Crystal & Space group & Method & Result \\
\hline
CoNbRbS3 & No. 11 & r2SCAN & Vzz(Rb) -5.68 ×10²¹ V/m²; electric field gradient asymmetry η at the rubidium nucleus 0.53; absolute value of the nuclear quadrupole coupling constant of rubidium 18.3 MHz; highest nuclear quadrupole resonance frequency of rubidium 9.59 MHz; Vzz(Co) 3.74 ×10²¹ V/m²; electric field gradient asymmetry η at the cobalt nucleus 0.69 \\
GaLa3Te2 & No. 70 & r2SCAN+rVV10 & Vzz(Ga) 0.88 ×10²¹ V/m²; electric field gradient asymmetry η at the gallium nucleus 0.78; absolute value of the nuclear quadrupole coupling constant of gallium 3.66 MHz; highest nuclear quadrupole resonance frequency of gallium 2.01 MHz \\
Cs2Li2NpTe4 & C2/m & r2SCAN+rVV10 & Vzz(Cs) -4.50 ×10²¹ V/m²; electric field gradient asymmetry η at the cesium nucleus 0.06; absolute value of the nuclear quadrupole coupling constant of cesium 0.373 MHz; highest nuclear quadrupole resonance frequency of cesium 0.080 MHz; Vzz(Li) -0.032 ×10²¹ V/m²; electric field gradient asymmetry η at the lithium nucleus 0.63 \\
Au6Ca2Ge3 & No. 189 & r2SCAN & Vzz(Ca) 1.15 ×10²¹ V/m²; electric field gradient asymmetry η at the calcium nucleus 0.00; absolute value of the nuclear quadrupole coupling constant of calcium 1.14 MHz; highest nuclear quadrupole resonance frequency of calcium 0.243 MHz \\
Ga2GeTa5 & No. 140 & r2SCAN & Vzz(Ga) 5.98 ×10²¹ V/m²; electric field gradient asymmetry η at the gallium nucleus 0.27; absolute value of the nuclear quadrupole coupling constant of gallium 24.7 MHz; highest nuclear quadrupole resonance frequency of gallium 12.5 MHz; Vzz(Ge) 9.49 ×10²¹ V/m²; electric field gradient asymmetry η at the germanium nucleus 0.00 \\
Tl6PuBr8 & P-31m & r2SCAN+U & Vzz(Tl) 2.88 ×10²¹ V/m²; electric field gradient asymmetry η at the thallium nucleus 0.46 \\
C8H14K2O12 & No. 14 & r2SCAN+rVV10 & Vzz(K) -1.52 ×10²¹ V/m²; electric field gradient asymmetry η at the potassium nucleus 0.35; absolute value of the nuclear quadrupole coupling constant of potassium 2.21 MHz; highest nuclear quadrupole resonance frequency of potassium 1.13 MHz \\
Fe2NiPt3 & No. 123 & r2SCAN & Vzz(Fe) 2.28 ×10²¹ V/m²; electric field gradient asymmetry η at the iron nucleus 0.00; electric field gradient asymmetry η at the nickel nucleus 0.00 \\
tantalum nickel sulfide & No. 63 & r2SCAN+rVV10 & Vzz(Ni) 3.33 ×10²¹ V/m²; electric field gradient asymmetry η at the nickel nucleus 0.52; absolute value of the nuclear quadrupole coupling constant of nickel 13.0 MHz; highest nuclear quadrupole resonance frequency of nickel 6.80 MHz; Vzz(Ta) 6.29 ×10²¹ V/m²; electric field gradient asymmetry η at the tantalum nucleus 0.67 \\
Cu2Se2Sr & No. 139 & r2SCAN & Vzz(Sr) -0.067 ×10²¹ V/m²; electric field gradient asymmetry η at the strontium nucleus 0.00; absolute value of the nuclear quadrupole coupling constant of strontium 0.495 MHz; highest nuclear quadrupole resonance frequency of strontium 0.083 MHz; Vzz(Cu) -0.22 ×10²¹ V/m²; electric field gradient asymmetry η at the copper nucleus 0.00 \\
Rb2(AsF6)Br & C2/m & r2SCAN & Vzz(Rb) -1.92 ×10²¹ V/m²; electric field gradient asymmetry η at the rubidium nucleus 0.92; absolute value of the nuclear quadrupole coupling constant of rubidium 6.21 MHz; highest nuclear quadrupole resonance frequency of rubidium 3.51 MHz; Vzz(As) 1.86 ×10²¹ V/m²; electric field gradient asymmetry η at the arsenic nucleus 0.06 \\
Sr2NiPt3Al4 & P-4m2 & r2SCAN & Vzz(Sr) 2.12 ×10²¹ V/m²; electric field gradient asymmetry η at the strontium nucleus 0.43; absolute value of the nuclear quadrupole coupling constant of strontium 15.6 MHz; highest nuclear quadrupole resonance frequency of strontium 2.57 MHz; Vzz(Ni) 2.60 ×10²¹ V/m²; electric field gradient asymmetry η at the nickel nucleus 0.00 \\